Calculated properties

Q: What does r²SCAN+rVV10 give for cubic Sn4Ir4Ba3 in I-43m, No. 217?
A: The total spin moment is 0.00 μB per formula unit.